Calculated properties

r²SCAN run on TaNbBeB [Amm2, No. 38] finished: interband contribution to ε2 at 0.5 eV = 43, interband contribution to ε2 at 0.75 eV = 19, interband contribution to ε2 at 1 eV = 15, interband contribution to ε2 at 1.25 eV = 18, interband contribution to ε2 at 1.5 eV = 19, interband contribution to ε2 at 2 eV = 20
r2SCAN+rVV10 run on AgTa₄Te₈ [R3̄m, No. 166] finished: interband contribution to ε2 at 0.5 eV = 19, interband contribution to ε2 at 0.75 eV = 15, interband contribution to ε2 at 1 eV = 18, interband contribution to ε2 at 1.25 eV = 17, interband contribution to ε2 at 1.5 eV = 13, interband contribution to ε2 at 2 eV = 6.3
r²SCAN run on TaCoRuIn [F-43m] finished: interband contribution to ε2 at 3 eV = 31, interband contribution to ε2 at 5 eV = 10
r²SCAN run on ZrPd₉Au₂ [P4/mmm, No. 123] finished: interband contribution to ε2 at 3 eV = 13, interband contribution to ε2 at 5 eV = 6.5
r²SCAN run on NiCu₃Ga₂ [C2/m, No. 12] finished: interband contribution to ε2 at 3 eV = 13, interband contribution to ε2 at 5 eV = 9.1
r2SCAN+U run on SrV₂SbO₈ [C2/m, No. 12] finished: interband contribution to ε2 at 0.5 eV = 0.13, interband contribution to ε2 at 0.75 eV = 0.71, interband contribution to ε2 at 1 eV = 6.9, interband contribution to ε2 at 1.25 eV = 3.6, interband contribution to ε2 at 1.5 eV = 0.47, interband contribution to ε2 at 2 eV = 0.36
r²SCAN run on Sr2Pd3Ga4Ge [P-4m2] finished: interband contribution to ε2 at 0.5 eV = 77, interband contribution to ε2 at 0.75 eV = 53, interband contribution to ε2 at 1 eV = 40, interband contribution to ε2 at 1.25 eV = 27, interband contribution to ε2 at 1.5 eV = 23, interband contribution to ε2 at 2 eV = 16
r²SCAN run on CaRuGa₄ [Pmma, No. 51] finished: interband contribution to ε2 at 3 eV = 16, interband contribution to ε2 at 5 eV = 10
r²SCAN run on Sc4GaSiC2 [P-6m2] finished: interband contribution to ε2 at 0.5 eV = 8.9, interband contribution to ε2 at 0.75 eV = 9.7, interband contribution to ε2 at 1 eV = 13, interband contribution to ε2 at 1.25 eV = 19, interband contribution to ε2 at 1.5 eV = 24, interband contribution to ε2 at 2 eV = 14
r²SCAN run on La₇Rh₅ [C2/m, No. 12] finished: interband contribution to ε2 at 3 eV = 15, interband contribution to ε2 at 5 eV = 7.4
r²SCAN run on La₃Ru₂Ga₉ [Immm, No. 71] finished: interband contribution to ε2 at 0.5 eV = 54, interband contribution to ε2 at 0.75 eV = 55, interband contribution to ε2 at 1 eV = 39, interband contribution to ε2 at 1.25 eV = 33, interband contribution to ε2 at 1.5 eV = 30, interband contribution to ε2 at 2 eV = 23
r²SCAN run on Ba₂In₅Ga₃ [P4̄m2, No. 115] finished: interband contribution to ε2 at 3 eV = 15, interband contribution to ε2 at 5 eV = 4.4
r²SCAN run on HfZr₃C₂Te₂ [P3m1, No. 156] finished: interband contribution to ε2 at 3 eV = 9.6, interband contribution to ε2 at 5 eV = 12
r²SCAN run on Y₃ScZn₈ [R3m, No. 160] finished: interband contribution to ε2 at 0.5 eV = 80, interband contribution to ε2 at 0.75 eV = 77, interband contribution to ε2 at 1 eV = 51, interband contribution to ε2 at 1.25 eV = 31, interband contribution to ε2 at 1.5 eV = 25, interband contribution to ε2 at 2 eV = 13
r²SCAN run on La₄ScMg [P4/mmm, No. 123] finished: interband contribution to ε2 at 3 eV = 8.2, interband contribution to ε2 at 5 eV = 3.5
r²SCAN run on Ti₃GeCN [P3̄m1, No. 164] finished: interband contribution to ε2 at 0.5 eV = 60, interband contribution to ε2 at 0.75 eV = 60, interband contribution to ε2 at 1 eV = 47, interband contribution to ε2 at 1.25 eV = 38, interband contribution to ε2 at 1.5 eV = 31, interband contribution to ε2 at 2 eV = 19
r²SCAN run on Ta2NbAu [Cmmm] finished: interband contribution to ε2 at 3 eV = 15, interband contribution to ε2 at 5 eV = 14
r²SCAN run on Zr5Ni2Ir [I4/mcm] finished: interband contribution to ε2 at 0.5 eV = 93, interband contribution to ε2 at 0.75 eV = 68, interband contribution to ε2 at 1 eV = 57, interband contribution to ε2 at 1.25 eV = 42, interband contribution to ε2 at 1.5 eV = 31, interband contribution to ε2 at 2 eV = 22
r²SCAN run on Ca₂MgAu₂Al₃ [Cm, No. 8] finished: interband contribution to ε2 at 0.5 eV = 60, interband contribution to ε2 at 0.75 eV = 42, interband contribution to ε2 at 1 eV = 26, interband contribution to ε2 at 1.25 eV = 19, interband contribution to ε2 at 1.5 eV = 16, interband contribution to ε2 at 2 eV = 17
r²SCAN run on Pd5Bi4 [I4/m] finished: interband contribution to ε2 at 3 eV = 11, interband contribution to ε2 at 5 eV = 5.2
r²SCAN run on AgCu₂AlSe₄ [I4̄2m, No. 121] finished: interband contribution to ε2 at 0.5 eV = 39, interband contribution to ε2 at 0.75 eV = 22, interband contribution to ε2 at 1 eV = 8.8, interband contribution to ε2 at 1.25 eV = 4.2, interband contribution to ε2 at 1.5 eV = 1.7, interband contribution to ε2 at 2 eV = 0.65
r²SCAN run on Mo₂Pd₃Pt₂ [C2/m, No. 12] finished: interband contribution to ε2 at 0.5 eV = 127, interband contribution to ε2 at 0.75 eV = 85, interband contribution to ε2 at 1 eV = 68, interband contribution to ε2 at 1.25 eV = 60, interband contribution to ε2 at 1.5 eV = 49, interband contribution to ε2 at 2 eV = 36
r²SCAN run on Y₂Rh₅InGa₂ [P4/mbm, No. 127] finished: interband contribution to ε2 at 3 eV = 10, interband contribution to ε2 at 5 eV = 9.0
r²SCAN run on VMo₈ [I4/mmm, No. 139] finished: interband contribution to ε2 at 3 eV = 24, interband contribution to ε2 at 5 eV = 18